[r2SCAN] NpZr3N6 (R-3), recoil-free γ-ray resonance absorption by neptunium-237: mean IS (vs. NpAl2) = -57 mm/s
[r2SCAN] Th3NpN6 (R-3), recoil-free γ-ray resonance absorption by neptunium-237: mean IS (vs. NpAl2) = -49 mm/s